Calculated properties

When IrPtSn2 (P-3m1) is calculated with DFT (r2SCAN), the unscreened free-carrier plasma energy ħω_p is 7.07 eV, the lowest bare plasma energy over all polarisations is 5.57 eV, the energy of the lowest-lying plasmon is 15.38 eV, the −Re(ε)/Im(ε) at a wavelength of 633 nm is 0.56, the solar absorptivity of the opaque material is 37 % and the T_lum (film thickness 10 nm) is 35 %.
When Nb6VSn (Pm-3) is calculated with DFT (r2SCAN), the stiffness coefficient c11 is 307 GPa, the stiffness coefficient c12 is 103 GPa and the stiffness coefficient c44 is 69.7 GPa.
We ran SCAN+rVV10 on CrB (Cmcm, orthorhombic) (+2.4% shear, axes [100] and [010]) and found that its average DOS within approximately ±0.2 eV of the Fermi level is 0.593 states/eV per atom, its Fermi velocity averaged over the Fermi surface is 3.646 10⁵ m/s, its strain-induced change in total energy is 3.434 meV per atom and its shear component of the stress tensor is 5.596 GPa.
We ran SevenNet-0 (machine-learned potential) on TlAlF₆ (R3̄, rhombohedral) (remark: without LO-TO splitting) and found that its highest phonon wavenumber at q = 0 (without LO–TO splitting) is 601 cm-1.
We ran r2SCAN+U on Ba₁₁Fe₆O₈(AsO₃)₂(AsO₄)₆ (R3̄m, rhombohedral) and found that its maximum local magnetic moment is 3.64 μB, its spontaneous magnetization is 0.00 T and its energy advantage of parallel spin alignment over the best alternative arrangement is -235 meV per magnetic atom.
We ran DFT (r2SCAN) on Sc₆PTe₅ (C2/m, monoclinic) (remark: metallic, and in good metals electrons carry most of the heat) and found that its bulk/shear modulus ratio is 1.73, its speed of longitudinal sound waves is 4.62 km/s, its shear sound velocity is 2.64 km/s, its average sound velocity is 2.94 km/s, its Θ_D is 301 K and its κ_ph,min is 0.65 W/m-K.
When Mg₂TaVO₆ (R3, rhombohedral) is calculated with r2SCAN+U, the energy above hull (E_hull) is 32 meV per atom, the mass density is 5.91 g/cm3 and the energy of formation including the spin-orbit interaction is -2.991 eV per atom.
We ran vdW-DF3-opt1 on LiHfRhSi (F4̄3m, cubic) and found that its lowest zone-centre optic mode frequency (negative when imaginary) is 193.0 cm-1.
We ran DFT (r2SCAN) on Ni5SnSb (P4/mmm) and found that its unscreened free-carrier plasma energy ħω_p is 3.94 eV, its lowest bare plasma energy over all polarisations is 3.60 eV, its energy of the lowest-lying plasmon is 16.63 eV, its −Re(ε)/Im(ε) at a wavelength of 633 nm is 0.67, its solar absorptivity of the opaque material is 36 % and its T_lum (film thickness 10 nm) is 33 %.
We ran DFT (r2SCAN) on Zr₄FeAu (P4/mcc, tetragonal) and found that its slope of ln(magnetic moment) vs. ln(volume) is 4.47 and its bulk modulus B is 108 GPa.
When CsP (P2₁2₁2₁, orthorhombic) is calculated with r2SCAN+rVV10, the m_h* (∥ a) is 0.42 m_e, the hole effective mass along the b axis is 2.0 m_e and the hole eff. mass (c direction) is 2.0 m_e.
When Na₂AgBiBr₆ (R3, rhombohedral) is calculated with r2SCAN+rVV10, the electron DOS effective mass is 1.9 m_e, the conduction band effective density of states N_c at 300 K is 6.4e+19 cm⁻³, the energy difference between the first and second conduction bands is 0.73 eV, the m_h* is 1.0 m_e, the hole DOS effective mass is 2.4 m_e and the hole effective density of states (Nv) at 300 K is 9.4e+19 cm⁻³.
We ran r2SCAN+U on CsCoMn₂O₆ (P3̄1m, trigonal) and found that its formation enthalpy is -1.8 eV per atom.
When Ca2Mg3Ir (P63/mmc) is calculated with DFT (r2SCAN), the reflectance trough wavelength is 580 nm and the reflectance at the local minimum of the reflection spectrum is 58 %.
When ZrNb₂Fe₉ (R3̄m, rhombohedral) is calculated with DFT (r2SCAN), the spontaneous magnetization is 1.32 T and the spin polarisation at the Fermi level is 18 %.
We ran r2SCAN + spin-orbit coupling on n-type conduction in K₃SbSe₄ (R3c, rhombohedral) and found that its peak relaxation-time-normalized power factor at 300 K is 3.1 ×10¹⁰ W/(m K² s), its peak relaxation-time-normalized power factor at 600 K is 7.7 ×10¹⁰ W/(m K² s) and its peak relaxation-time-normalized power factor at 900 K is 10 ×10¹⁰ W/(m K² s).
We ran r2SCAN+rVV10 on Hg2PaCl5 (I4/mmm) and found that its optical absorption per unit volume of a small spherical particle in water between 400 and 700 nm is 21 μm²/μm³ and its optical absorption per unit volume of a small spherical particle in water between 700 and 1350 nm is 2.1 μm²/μm³.
When MoTe₂O₇ (P2₁/c, monoclinic) is calculated with hybrid DFT (HSE06), the κ_L along the highest-κ_L direction (BTE, HSE06, 300 K) is 1.60 W/m-K.
We ran DFT (r2SCAN) on Zr2AlB (R-3m) and found that its mass density is 4.983 g/cm3, its average nearest-neighbor distance is 2.542 Å, its cell length a is 3.417 Å, its unit-cell parameter c is 21.77 Å and its average of the 6 shortest interatomic distances from the Al site is 3.029 Å.
We ran hybrid DFT (HSE06) on a neutral Si vacancy in Sc3Cu4Si2 (P-62m) (27-atom cell) and found that its average DOS within approximately ±0.4 eV of the Fermi level is 0.397 states/eV per atom.
When Mg4CuAl (I422) is calculated with DFT (r2SCAN), the average DOS within approximately ±0.2 eV of the Fermi level is 0.374 states/eV per atom, the Drude plasma energy ħω_p averaged over directions is 6.317 eV, the intraband plasma frequency ω_p (E ∥ ab) is 6.478 eV, the Drude plasma energy ħω_p along the c axis is 5.984 eV, the direction-averaged resistivity scaling figure of merit (ρ_0λ) is 11.29 10⁻¹⁶ Ω m² and the (ρλ)_ab is 10.71 10⁻¹⁶ Ω m².
We ran DFT (r2SCAN) on Ag₂BO₂F (Cmcm, orthorhombic) and found that its calculated hydrostatic deformation potential of the lowest direct gap (dE/d ln V) is -5.62 eV and its bulk modulus B is 10.5 GPa.
We ran optB86b-vdW on Ba₃Ta₂O₃S₄ (P6₃, hexagonal) (remark: doubtful: it includes the strain energy of another functional's geometry) and found that its formation enthalpy is -2.4 eV per atom.
When LiBaHf2F11 (I4/m) is calculated with r2SCAN + spin-orbit coupling, the bandgap (r2SCAN, SOC included) is 7.42 eV.
We ran hybrid DFT (HSE06) on a random mixed crystal of In₀.₆₃₃Bi₀.₃₆₇N (P6₃mc, hexagonal) (remark: The cell didn't keep the structure that is given, since its atoms moved up to 1.6 Å from their sites, so its values are those of a distorted form) and found that its calculated band gap with SOC is 1.47 eV.
We ran DFT (r2SCAN) on Ag3IrCl6F2 (C2/m) and found that its spontaneous magnetization is 0.090 T and its spin polarisation at the Fermi level is -79 %.
We ran DFT (r2SCAN) on Cu₂SnS₃ (Cmc2₁, orthorhombic) and found that its one-dimensional rms displacement of Cu atoms at 0 K is 0.054 Å, its one-dimensional rms displacement of Sn atoms at 0 K is 0.039 Å and its one-dimensional rms displacement of S atoms at 0 K is 0.051 Å.
We ran DFT (r2SCAN) on MoCu3 (Pmmn) and found that its average DOS within approximately ±0.4 eV of the Fermi level is 0.809 states/eV per atom.
We ran DFT (r2SCAN) on Sc₄Pt₂AgGa (R3̄m, rhombohedral) and found that its optical absorption per unit volume of a small spherical particle in water between 400 and 700 nm is 23 μm²/μm³ and its optical absorption per unit volume of a small spherical particle in water between 700 and 1350 nm is 9.0 μm²/μm³.
When Tl(NO₃)₂ (P1, triclinic) is calculated with hybrid DFT (HSE06), the calculated band gap E_g is 3.6 eV.
We ran r2SCAN+rVV10 on NbAs(001) [I4₁md] deposited on RuSb₂(101) [Pnnm] and found that its smallest cross-interface atomic separation is 2.62 Å.
We ran PET-OMat-S (machine-learned potential) on Fe₂PtAl₃ (P4/mmm, tetragonal) (uniaxial [100] strain of +2%, laterally clamped) and found that its strain-induced change in total energy is 3.583 meV per atom and its stress along the uniaxial loading direction (positive for tension) is 4.409 GPa.